| Formula | Symmetry | Functional | Remark | Result |
|---|---|---|---|---|
| AlSrGeH | P3m1 | r2SCAN | signs depend on the cell's orientation | optical-phonon contribution to the Pockels tensor element r33 0.83 pm/V; optical-phonon contribution to the Pockels tensor element r51 0.82 pm/V; optical-phonon contribution to the Pockels tensor element r13 0.75 pm/V; optical-phonon contribution to the Pockels tensor element r22 0.61 pm/V |
| GaAuS₂ | R3̄m | PET-OMAD-S (machine-learned potential) | - | lowest optical phonon frequency at Γ (imaginary shown as negative) 64.62 cm^-1 |